Simulation summary

crystal	space group	method	result
Zn5S2Se2Te	R3m	MACE-MPA-0 (machine-learned potential)	volume of the conventional unit cell (hexagonal axes) 702.7 Å³; number of atoms in the cell 30
CuCd2BSe4	#121	r2SCAN+rVV10	cell volume V (Z = 2) 354.2 Å³
Cd2SnGeO6	#146	PET-OMat-S (machine-learned potential)	volume of the conventional unit cell (hexagonal axes, 30 atoms) 356.7 Å³
YAlGeO5	#55	r2SCAN	unit-cell volume 338.6 Å³; number of atoms in the cell 32